MS-PBEl predicts that Mn2Pt3Pd3 [P1] has a magnetic moment of 0.00 μB per formula unit.

vdW-DF2 gives Ba2RuHgO6 [Fm-3m] (remark: another spin order may be lower) a magnetic moment of 2.0 μB per formula unit.

DFT-PBEsol gives Sr4Cr2C [I41/amd] (remark: not the ground state) a magnetic moment of 10.60 μB per formula unit.

r2SCAN+rVV10 gives Th3BSe2 [C2/m] a magnetic moment of 0.00 μB per formula unit.

DFT-r2SCAN predicts that CaFe2Co2 [I4/mmm] has a magnetic moment of 8.56 μB per formula unit.

DFT-HSE06 predicts that Al27As26N [P1] has a magnetic moment of 0.00 μB per formula unit.

DFT-r2SCAN predicts that Li2MgSi [P-43m] has a magnetic moment of 0.00 μB per formula unit.

optB88-vdW predicts that Ni2MnIn [Fm-3m] has a magnetic moment of 4.2 μB per formula unit.

r2SCAN+rVV10 predicts that AgHgI3 [Cc] has a magnetic moment of 0.00 μB per formula unit.

r2SCAN+U gives CaCrF5 [P21/c] a magnetic moment of 3.00 μB per formula unit.

DFT-r2SCAN predicts that Sc2CoIn [P4/mmm] has a magnetic moment of 1.01 μB per formula unit.

DFT-HSE06 predicts that HfFeCd4 [F-43m] (remark: not the ground state) has a magnetic moment of 1.53 μB per formula unit.